Simulation summary

| crystal | symmetry | case | theory | result | measured |
|---|---|---|---|---|---|
| anatase titanium(IV) oxide | I41/amd | - | LDA | computed band gap 2.01 eV | band gap 3.2 eV (anatase) |
| orthorhombic Sn3CuO4 | Pmm2 | two-dimensional structure, 3-layer slab | PBE+D3(BJ) | cleavage energy 0.47 J/m² | - |
| Ba2VSeS4 | C2/m | - | r²SCAN+rVV10 | energy of formation -1.69 eV per atom | - |
| orthorhombic Cu3BrCl2 | Imm2 | - | r²SCAN | computed band gap 0.96 eV | - |
| monoclinic AuBaBO3 | P21/m | - | r²SCAN | energy of formation -2.27 eV per atom | - |
| spinel cadmium aluminum oxide | - | - | PBEsol | volume 10.6 Å³ per atom | - |
| trigonal HfSiC2 | P3m1 | - | LDA (VWN) | hole mass (harmonic mean over directions) 0.864 m_e | - |
| Na2Sr2O3 | R-3m | start: r²SCAN | G0W0 from r²SCAN | least direct gap by G0W0 from r2SCAN 5.41 eV; excess of the least direct gap over the band gap by G0W0 from r2SCAN 0.00 eV | - |
| La2MgSi2 | P4/mbm | - | PBE | computed band gap 0.00 eV | - |
| ScO | Fm-3m | - | isotropic Eliashberg theory in PBEsol | superconducting temperature by isotropic Eliashberg theory 17.1 K | - |
| Hf2B2Bi | P-6m2 | - | rev-vdW-DF2 | density 12.87 g/cm³; energy above competing phases 150 meV/atom; states at Fermi level 0.37 per eV per atom | - |
| HO-Si(NH)(O)-O-Si-CCH dimer structure (ε = +0.5%) | - | - | PBE | strain and crowding energy 0.63 eV per dimer | - |